PBEsol+DMFT at 600 K with a fixed double counting predicts that Be2PtFe (space group I4/mmm) (double counting: fixed, bands: pbesol, kelvin: 600) has a magnetic ions' share of the states at the poorer edge of the gap by DMFT, taken as 0 if there is no gap or a wide band sets it of 0.00 %.
r2SCAN+DMFT at 600 K with a fixed double counting gives Ti2BaAs2 (space group I4/mmm) (double counting: fixed, bands: r2scan, kelvin: 600) a magnetic ions' share of the states at the poorer edge of the gap by DMFT, taken as 0 if there is no gap or a wide band sets it of 0.00 %.
PBEsol+DMFT at 600 K with a fixed double counting gives WV (space group Pm-3m) (double counting: fixed, kelvin: 600) a magnetic ions' share of the states at the poorer edge of the gap by DMFT, taken as 0 if there is no gap or a wide band sets it of 0.00 %.
r2SCAN+DMFT at 600 K with a fixed double counting gives RuMn3Sc2 (space group P6_3/mmc) (double counting: fixed, bands: r2scan, kelvin: 600) a magnetic ions' share of the states at the poorer edge of the gap by DMFT, taken as 0 if there is no gap or a wide band sets it of 0.00 %.
PBEsol+DMFT at 600 K predicts that NiAlO2 (space group C2/m) (double counting: following, bands: pbesol, kelvin: 600) has a magnetic ions' share of the states at the poorer edge of the gap by DMFT, taken as 0 if there is no gap or a wide band sets it of 81 %.
r2SCAN+DMFT at 600 K with a fixed double counting predicts that Pd3Te2 (space group Cmcm) has a magnetic ions' share of the states at the poorer edge of the gap by DMFT, taken as 0 if there is no gap or a wide band sets it of 0.00 %.
r2SCAN+DMFT at 600 K with a fixed double counting gives MoMn3Al2Ge2 (space group P-4m2) (double counting: fixed, kelvin: 600) a magnetic ions' share of the states at the poorer edge of the gap by DMFT, taken as 0 if there is no gap or a wide band sets it of 0.00 %.
PBEsol+DMFT at 600 K with a fixed double counting predicts that VFe2Si (space group Fm-3m) has a magnetic ions' share of the states at the poorer edge of the gap by DMFT, taken as 0 if there is no gap or a wide band sets it of 0.00 % and a mean lasting moment of the Fe atoms by DMFT of 0.59 μB.